We ran r²SCAN+rVV10 on LaBiOTe2 (P4/nmm, #129) and found that its E above hull is 66 meV atom⁻¹, its cohesive energy per atom is 4.66 eV atom⁻¹, its density ρ is 7.08 g/cm3 and its E_form (SOC) is -1.705 eV atom⁻¹.
We ran r²SCAN+rVV10 on K2PbZrS4 (P2/m) and found that its E above hull is 7 meV atom⁻¹, its cohesive energy per atom is 4.37 eV atom⁻¹, its density ρ is 4.11 g/cm3 and its E_form (SOC) is -1.435 eV atom⁻¹.
We ran r2SCAN on ScNiIn5 (P4/mmm, #123) and found that its CIELAB lightness L* is 83, its color coordinate a* is -1, its CIE 1976 b* coordinate is 2 and its metric chroma C*ab is 2.
When fergusonite lutetium orthotantalate (C2/c, #15) (under biaxial strain of -2.4% in the (001) plane, other dimensions fixed) is calculated with HSE06+BSE (remark: doubtful), the exciton binding energy (lowest direct state) is 0.651 eV, the lowest bright exciton energy is 5.318 eV and the index of refraction n at a wavelength of 589 nm accounting for electron-hole attraction is 2.208.